When RbGeIO6 (space group P312) is calculated with r2SCAN, the maximum polar LO phonon wavenumber is 746 cm⁻¹. When C22H18N4O6 (space group P-1) is calculated with r2SCAN+rVV10, the hole effective mass at 14° from [011] is 3.6 m_0, the hole effective mass at 24° from [11−1] is 6.5 m_0 and the hole effective mass at 35° from [101] is 11 m_0. We ran r2SCAN+rVV10 with HSE06 band edges on Pbam Bi2Al4O9(010) on P63/mmc WS2(0001) and found that its ΔE_v (Bi2Al4O9 relative to WS2) is -1.00 eV and its ΔE_c (Bi2Al4O9 relative to WS2) is 1.36 eV. We ran r2SCAN+rVV10 on a P-3m1 Ta2C(0001)/F-43m BeS(110) junction (remark: this method failed a lab check: work of separation) and found that its work of separation is 2.09 J/m². When Rh2PdSn (space group P4/mmm) is calculated with r2SCAN, the 400–700 nm absorption cross section per volume of a sphere in water in the small-particle limit is 13 μm²/μm³ and the 700–1350 nm absorption cross section per volume of a sphere in water in the small-particle limit is 3.9 μm²/μm³. When chalcopyrite ZnGeAs2 (space group I-42d) (with r2SCAN cell and atomic positions) is calculated with QSGW with the vertex, the computed direct band gap is 1.17 eV. Measurements on it find a band gap of 1.15 eV (chalcopyrite, 300 K). We ran r2SCAN+rVV10 with HSE06 band edges on As on Te's site in trigonal Te (space group P3121) (in the growth that favours it most) and found that its formation energy (E_F = E_g/2) is 0.26 eV. When ScMgAu2 (space group P4/mmm) is calculated with PET-OMat-S (machine-learned potential), the Hill shear modulus is 30.55 GPa, the aggregate Young's modulus Y (VRH) is 81.80 GPa, the elastic stiffness c11 is 107.7 GPa, the elastic stiffness c12 is 68.46 GPa, the elastic stiffness c13 is 74.94 GPa and the elastic stiffness c33 is 110.6 GPa. We ran r2SCAN with spin–orbit coupling on holes in half-Heusler TbNiSb (space group F-43m) (remark: The undoped crystal's own electrons and holes change the coefficient by 10 μV/K or more up to 10¹⁹ per cm³ at 600 K and up to 10²⁰ at 900 K, and the second set's often at heavier doping and lower temperature too. Those values hang on the gap, and on giving electrons and holes the same relaxation time. In the DFT code and without spin-orbit coupling, HSE06 gives these bands a gap of 0.47 eV) and found that its Seebeck coefficient at 300 K and a carrier concentration of 1e+18 cm⁻³ is 479 uV/K, its Seebeck coefficient at 300 K and a carrier concentration of 1e+19 cm⁻³ is 286 uV/K, its Seebeck coefficient at 300 K and a carrier concentration of 1e+20 cm⁻³ is 122 uV/K and its Seebeck coefficient at 300 K and a carrier concentration of 1e+21 cm⁻³ is 34 uV/K. We ran r2SCAN with spin–orbit coupling on Ca2Sc2Si2O (space group I4/mmm) (remark: The undoped crystal's own electrons and holes change the coefficient by 10 μV/K or more up to 10²⁰ per cm³ at 300 K, up to 10²⁰ at 600 K and up to 10²¹ at 900 K, and the second set's often at heavier doping and lower temperature too. Those values, of which some even have their sign reversed, hang on the overlap, and on giving electrons and holes the same relaxation time. r2SCAN can close a real gap) and found that its intrinsic Seebeck coefficient at 300 K with DOS scattering is 31 uV/K, its intrinsic Seebeck coefficient at 600 K with DOS scattering is 46 uV/K and its intrinsic Seebeck coefficient at 900 K with DOS scattering is 42 uV/K. We ran r2SCAN on MnRh4Ga5 (space group P4/mmm) and found that its mean net atomic charge of Mn from Bader analysis is 0.30 e, its mean net atomic charge of Rh from Bader analysis is -0.68 e and its mean net atomic charge of Ga from Bader analysis is 0.48 e. When an I4/mmm HfH2(101)/P63mc AlN(11-20) junction is calculated with r2SCAN+rVV10, the d_min (film–substrate) is 2.10 Å and the interface dipole is 0.176 eV. When Li3MnCr2Se6 (space group C2/m) is calculated with r2SCAN, the density of states at the Fermi level is 0.34 per eV per atom. We ran TASK on YScAg2S4 (space group Cmm2) and found that its direction-averaged hole mass m_h (harmonic mean) is 0.653 m_0. We ran r2SCAN on YSc3Al8 (space group P3m1) and found that its perceptual lightness L* is 80, its colour parameter a* is 1, its CIE b* is 2 and its CIELAB chroma C* is 2. We ran r2SCAN+rVV10 on a Pm-3n Mo3Si(100)/R-3c AlF3(01-12) junction and found that its d_min (film–substrate) is 2.16 Å and its interface dipole is -0.77 eV.